According to r²SCAN+U, rhombohedral Pu2TeF4 [R-3m] has a conventional cell volume (hexagonal axes, Z = 3) of 361.0 Å³ and a volume per atom of 17.19 Å³. At the DFT (PBEsol) level, cubic InMnF4 [P-43m] shows a conventional cell volume of 108.2 Å³, a number of atoms in the cell of 6 and a volume per atom of 18.04 Å³. At the HISS level, tetragonal TaV7 [I4/mmm] shows a conventional cell volume (Z = 2) of 218.8 Å³. According to HSE06+D3, rhombohedral LiOCN [R3m] has a conventional cell volume (hexagonal axes, Z = 3) of 126.0 Å³.